Computed values

Ti2FeNi (space group No. 123) by r2SCAN + spin-orbit coupling => m_orb(Ti) for M ∥ c -0.008 μB, m_orb(Ni) for M ∥ c 0.013 μB, orbital contribution to the Ti magnetic moment with spins oriented along the a axis -0.009 μB, orbital contribution to the Ni magnetic moment with spins oriented along the a axis 0.010 μB
Ir on BAs(001) by DFT-r2SCAN => interfacial energy 1.33 J/m²